Calculated properties

formula; functional; remark; ion-clamped dielectric constant of the film perpendicular to its plane
magnesium aluminate (100) [Fd-3m] deposited on silver(100) [Fm-3m]; r²SCAN+rVV10; this method missed its lab check; 2.94
beryllium oxide (10-10) [P6₃mc] deposited on platinum(100) [Fm-3m]; r²SCAN+rVV10; this method missed its lab check; 2.95
calcium fluoride (110) [Fm-3m] deposited on aluminum(110) [Fm-3m]; r²SCAN+rVV10; this method missed its lab check; 2.21
Fm-3m MgO(100) on Pm-3m FeCo(110); r²SCAN+rVV10; this method missed its lab check; 3.02